Computed values

hybrid DFT (HSE06) predicts that barium lanthanum tantalum oxide (Ba2LaTaO6) (P21/c) has a calculated least direct gap of 5.20 eV.

hybrid DFT (HSE06) gives magnesium titanium sulfide (Mg2TiS4) (Cmm2) a calculated least direct gap of 1.85 eV and a density of 2.76 g/cm³.

hybrid DFT (HSE06) gives yttrium bismuth aluminum selenide (YBiAl3Se5) (P-31m) a calculated least direct gap of 1.47 eV.

r2SCAN+rVV10 predicts that Zr2Te4O11Cl2 (P-1) has a calculated least direct gap of 3.56 eV.